{"formula": "Ca2YBiO6 (calcium yttrium bismuth oxide)", "sg": "No. 146", "xc": "r²SCAN + spin-orbit coupling", "SOC-induced valence-band spin splitting [meV]": 4, "conduction-band spin splitting Δc [meV]": 0.00}
{"formula": "Rb4BrClF2", "sg": "No. 74", "xc": "r²SCAN + spin-orbit coupling", "SOC-induced valence-band spin splitting [meV]": 0.00, "α (VB spin splitting) [eV Å]": 0.00, "conduction-band spin splitting Δc [meV]": 0.00, "spin-splitting coefficient αCB [eV Å]": 0.00}
{"formula": "AcMgReO6 (actinium magnesium rhenium oxide)", "sg": "No. 149", "xc": "r²SCAN + spin-orbit coupling", "SOC-induced valence-band spin splitting [meV]": 170, "conduction-band spin splitting Δc [meV]": 4, "spin-splitting coefficient αCB [eV Å]": 0.10}
{"formula": "KNa3FeH6 (potassium sodium iron hydride)", "sg": "No. 166", "xc": "r²SCAN + spin-orbit coupling", "SOC-induced valence-band spin splitting [meV]": 0.00, "α (VB spin splitting) [eV Å]": 0.00, "conduction-band spin splitting Δc [meV]": 0.00, "spin-splitting coefficient αCB [eV Å]": 0.00}
{"formula": "C12H8Ca2O6", "sg": "No. 14", "xc": "r²SCAN + spin-orbit coupling", "SOC-induced valence-band spin splitting [meV]": 0.00, "α (VB spin splitting) [eV Å]": 0.00, "conduction-band spin splitting Δc [meV]": 0.00, "spin-splitting coefficient αCB [eV Å]": 0.00}
{"formula": "Fr2Mg2Po3", "sg": "No. 12", "xc": "r²SCAN + spin-orbit coupling", "SOC-induced valence-band spin splitting [meV]": 0.00, "α (VB spin splitting) [eV Å]": 0.00, "conduction-band spin splitting Δc [meV]": 0.00, "spin-splitting coefficient αCB [eV Å]": 0.00}
{"formula": "CsLaGeI6", "sg": "No. 149", "xc": "r²SCAN + spin-orbit coupling", "SOC-induced valence-band spin splitting [meV]": 80, "conduction-band spin splitting Δc [meV]": 24}
{"formula": "C12H12HgI2N2", "sg": "No. 2", "xc": "r²SCAN + spin-orbit coupling", "SOC-induced valence-band spin splitting [meV]": 0.00, "α (VB spin splitting) [eV Å]": 0.00, "conduction-band spin splitting Δc [meV]": 0.00, "spin-splitting coefficient αCB [eV Å]": 0.00}